PBEsol+DMFT run on VNi2Si2 in I4/mmm, same cell size and shape as TaNi2Si2 finished: Sommerfeld parameter γ = 11.970 mJ/(mol K²)
PBEsol+DMFT run on Co2PtCu2 in R-3m finished: Sommerfeld parameter γ = 74.65 mJ/(mol K²)
PBEsol+DMFT run on MoV2S6 in R-3, uniaxial [11-20] strain of +0.8% finished: Sommerfeld parameter γ = 20.808 mJ/(mol K²)
PBEsol+DMFT run on Ca2RuPdZn in Imm2 finished: Sommerfeld parameter γ = 8.040 mJ/(mol K²)
PBEsol+DMFT run on VSTe in P3m1 finished: Sommerfeld parameter γ = 26.157 mJ/(mol K²)
PBEsol+DMFT run on Rh3Ga in Pm-3m finished: Sommerfeld parameter γ = 13.264 mJ/(mol K²)
PBEsol+DMFT run on TbTiSi in P4/nmm finished: Sommerfeld parameter γ = 10.182 mJ/(mol K²)
PBEsol+DMFT run on MoAu3 in Pmmn finished: Sommerfeld parameter γ = 25.732 mJ/(mol K²)
PBEsol+DMFT run on Ta4VFe in C2/m finished: Sommerfeld parameter γ = 15.036 mJ/(mol K²)
PBEsol+DMFT run on SrCo2Ga2(100) surface in I4/mmm, 4.1-Å-thick slab finished: Sommerfeld parameter γ = 48.605 mJ/(mol K²)
PBEsol+DMFT run on Mo2CrNiN in P4/mmm finished: Sommerfeld parameter γ = 16.990 mJ/(mol K²)
PBEsol+DMFT run on Zr3Pt2PdAlIn2 in Amm2 finished: Sommerfeld parameter γ = 5.706 mJ/(mol K²)